Simulation summary

Hf4In3 (P6/mmm, No. 191) | DFT-r2SCAN | distance to the convex hull 22 meV per atom | atomization energy per atom 4.88 eV per atom | DOS(EF) 0.28 per eV per atom | Sommerfeld parameter γ from the bare DOS at EF 4.62 mJ/(mol K²) | crystallographic density Dx 11.67 g/cm³ | formation energy per atom including spin-orbit coupling -0.222 eV per atom
LaPtAlSi2 (I4mm) | DFT-r2SCAN | distance to the convex hull 83 meV per atom | atomization energy per atom 5.39 eV per atom | DOS(EF) 0.34 per eV per atom | Sommerfeld parameter γ from the bare DOS at EF 4.05 mJ/(mol K²) | crystallographic density Dx 7.27 g/cm³ | formation energy per atom including spin-orbit coupling -0.874 eV per atom
Bi5La2Sn (Cmmm, No. 65) | r²SCAN+rVV10 | distance to the convex hull 44 meV per atom | atomization energy per atom 3.70 eV per atom | DOS(EF) 0.54 per eV per atom | Sommerfeld parameter γ from the bare DOS at EF 10.24 mJ/(mol K²) | crystallographic density Dx 9.88 g/cm³ | formation energy per atom including spin-orbit coupling -0.613 eV per atom
AsBa2BiIn (P2_1/m, No. 11) | r²SCAN+rVV10 | distance to the convex hull 99 meV per atom | atomization energy per atom 3.50 eV per atom | DOS(EF) 0.44 per eV per atom | Sommerfeld parameter γ from the bare DOS at EF 5.25 mJ/(mol K²) | crystallographic density Dx 5.81 g/cm³ | formation energy per atom including spin-orbit coupling -0.958 eV per atom
AlGa8Mg2 (P4/mmm, No. 123) | DFT-r2SCAN | distance to the convex hull 90 meV per atom | atomization energy per atom 2.70 eV per atom | DOS(EF) 0.35 per eV per atom | Sommerfeld parameter γ from the bare DOS at EF 9.0 mJ/(mol K²) | crystallographic density Dx 5.26 g/cm³
LaNiO2 (P4/mmm, No. 123) | DFT-r2SCAN | distance to the convex hull 145 meV per atom | atomization energy per atom 6.02 eV per atom | DOS(EF) 0.10 per eV per atom | Sommerfeld parameter γ from the bare DOS at EF 0.96 mJ/(mol K²) | crystallographic density Dx 7.26 g/cm³
B2RuW2 (Immm, No. 71) | DFT-r2SCAN | distance to the convex hull 18 meV per atom | atomization energy per atom 7.23 eV per atom | DOS(EF) 0.36 per eV per atom | Sommerfeld parameter γ from the bare DOS at EF 4.25 mJ/(mol K²) | crystallographic density Dx 14.62 g/cm³ | formation energy per atom including spin-orbit coupling -0.288 eV per atom
SrIn4Ga (Cmcm) | DFT-r2SCAN | distance to the convex hull 78 meV per atom | atomization energy per atom 2.65 eV per atom | DOS(EF) 0.42 per eV per atom | Sommerfeld parameter γ from the bare DOS at EF 5.94 mJ/(mol K²) | crystallographic density Dx 6.38 g/cm³
Tl4Y3PaTe8 (R-3m) | r²SCAN+rVV10 | distance to the convex hull 26 meV per atom | atomization energy per atom 4.19 eV per atom | DOS(EF) 0.18 per eV per atom | Sommerfeld parameter γ from the bare DOS at EF 6.7 mJ/(mol K²) | crystallographic density Dx 7.05 g/cm³ | formation energy per atom including spin-orbit coupling -1.062 eV per atom
Al5LaY4 (P4/mmm, No. 123) | DFT-r2SCAN | distance to the convex hull 49 meV per atom | atomization energy per atom 4.26 eV per atom | DOS(EF) 0.35 per eV per atom | Sommerfeld parameter γ from the bare DOS at EF 8.2 mJ/(mol K²) | crystallographic density Dx 4.32 g/cm³
Cu2InZr2 (P4_2/mnm, No. 136) | DFT-r2SCAN | distance to the convex hull 0.0 meV per atom | atomization energy per atom 4.66 eV per atom | DOS(EF) 0.41 per eV per atom | Sommerfeld parameter γ from the bare DOS at EF 4.80 mJ/(mol K²) | crystallographic density Dx 7.90 g/cm³
Mg2PdSn2 (C2/m, No. 12) | DFT-r2SCAN | distance to the convex hull 31 meV per atom | atomization energy per atom 3.19 eV per atom | DOS(EF) 0.27 per eV per atom | Sommerfeld parameter γ from the bare DOS at EF 3.15 mJ/(mol K²) | crystallographic density Dx 5.94 g/cm³ | formation energy per atom including spin-orbit coupling -0.376 eV per atom
ordered Ba0.5Sr0.5Al2 (Imm2, No. 44) | DFT-r2SCAN | distance to the convex hull 12 meV per atom | atomization energy per atom 3.32 eV per atom | DOS(EF) 0.13 per eV per atom | Sommerfeld parameter γ from the bare DOS at EF 0.90 mJ/(mol K²) | crystallographic density Dx 3.51 g/cm³
AlCuLa4 (P2_1/m, No. 11) | DFT-r2SCAN | distance to the convex hull 41 meV per atom | atomization energy per atom 4.05 eV per atom | DOS(EF) 0.95 per eV per atom | Sommerfeld parameter γ from the bare DOS at EF 13.38 mJ/(mol K²) | crystallographic density Dx 6.09 g/cm³
I8InMn3 (R-3m, No. 166) | r²SCAN+U+rVV10 | distance to the convex hull 34 meV per atom | DOS(EF) 0.23 per eV per atom | Sommerfeld parameter γ from the bare DOS at EF 6.5 mJ/(mol K²) | crystallographic density Dx 5.10 g/cm³ | formation energy per atom including spin-orbit coupling -0.733 eV per atom
As3MgPt4Sr2 (P-4m2, No. 115) | DFT-r2SCAN | distance to the convex hull 123 meV per atom | atomization energy per atom 4.53 eV per atom | DOS(EF) 0.47 per eV per atom | Sommerfeld parameter γ from the bare DOS at EF 11.1 mJ/(mol K²) | crystallographic density Dx 9.98 g/cm³ | formation energy per atom including spin-orbit coupling -0.844 eV per atom